Simulation summary

DFT-r2SCAN gives Ba0.5Ta0.5O1.27N0.32 on 4H-SiC (remark: a learned potential made the glass) an insulator density of 6.151 g/cm³ and an electronic dielectric constant of the gate insulator of 3.596.
DFT-r2SCAN predicts that Zr0.8La0.2O1.9 on GaN (remark: a learned potential made the glass) has an insulator density of 5.464 g/cm³ and an electronic dielectric constant of the gate insulator of 4.407.
DFT-r2SCAN predicts that amorphous La0.5Ta0.5O1.22N0.52 on 3C-SiC (remark: a learned potential made the glass; this method failed its lab check) has an insulator density of 7.178 g/cm³ and an electronic dielectric constant of the gate insulator of 4.881.
DFT-r2SCAN predicts that Al0.5Y0.5O1.29N0.14 on GaN (remark: a learned potential made the glass) has an insulator density of 4.053 g/cm³ and an electronic dielectric constant of the gate insulator of 3.421.